Computed values

compound; symmetry; case; theory; result
Co₂Ta₂O₇; C2/m; -; r²SCAN+U; "E above hull 107 meV/atom; density 6.66 g/cm^3; spin-orbit-corrected formation energy per atom -2.417 eV atom⁻¹"
AgCuHgSnS4; I-4; at 300 K; r2SCAN meta-GGA; "lattice thermal conductivity κ_L of an individual 100 nm crystallite along the a axis 0.79 W/m·K; lattice thermal conductivity along the b axis within a single 100 nm grain 0.79 W/m·K; c-axis κ_ph within one 100 nm crystallite 0.60 W/m·K"
Sr4BaS5; I4/mmm; -; DFT-LDA; volume per atom 26.9 Å³/atom
Fe₂Ni₅Pt₅; C2/m; -; r2SCAN meta-GGA; E_f -0.19 eV atom⁻¹